Computed values

We ran DFT-r2SCAN on RuNiY<sub>2</sub> in Fm-3m, No. 225 and found that its Y-4d N(E<sub>F</sub>) per eV per Y atom is 0.25, its Ni-3d N(E<sub>F</sub>) per eV per Ni atom is 0.34 and its Ru-4d N(E<sub>F</sub>) per eV per Ru atom is 0.28.